LiCaLaSe3 (space group Imm2) | r²SCAN+rVV10 | cell volume V: 312.7 Å³ | number of atoms in the cell: 12 | volume per atom: 26.06 Å³
CuAgSn2Zn2Mn2Se8 (space group C2) | HSE | unit cell volume: 842.0 Å³ | number of formula units Z: 2
La4In3 (space group R-3) | PET-MAD-S 1.6 (machine-learned potential) | unit cell volume (hexagonal axes): 1317 Å³ | number of atoms in the cell: 42 | volume per atom: 31.36 Å³
NiGe2 (space group Fm-3m) | GGA-PBEsol | volume of the unit cell: 182.2 Å³ | number of atoms in the cell: 12
Sc9Al3N2 (space group P-3m1) | GGA-PBEsol | unit cell volume (14 atoms): 253.2 Å³ | volume per atom: 18.09 Å³
ScZrSnC (space group P63mc) | PET-OMat-S (machine-learned potential) | unit cell volume: 145.5 Å³ | number of atoms in the cell: 8
LaNiPO (space group P4/nmm) | r²SCAN+rVV10 | volume of the conventional unit cell (8 atoms): 130.9 Å³
SrBiNbO6 (space group P-31c) | r²SCAN | cell volume V (18 atoms): 275.2 Å³ | volume per atom: 15.29 Å³
CaMn2Sn2 (space group I4/mmm) | LDA | cell volume V (10 atoms): 206.5 Å³
t-selenium | LDA | cell volume V: 70.64 Å³ | number of atoms in the cell: 3
CsKCrO3 (space group Cmce) | PBE+U | volume of the unit cell (48 atoms): 1044 Å³ | volume per atom: 21.75 Å³
Na2(NO2)(NO3) (space group P1) | r²SCAN | unit cell volume: 119.7 Å³ | number of atoms in the cell: 9
CaBeO2 (space group I-42d) | r²SCANh | unit cell volume (Z = 4): 160.6 Å³ | volume per atom: 10.04 Å³
Ta16Au3C8Sb3 (space group Imm2) | r²SCAN | volume of the conventional unit cell (Z = 2): 909.0 Å³
Ge3Si3P8 (space group Pm) | LDA | unit-cell volume (14 atoms): 289.6 Å³
4H hexagonal perovskite BaCrO3 | r²SCAN | cell volume: 255.8 Å³ | number of atoms in the cell: 20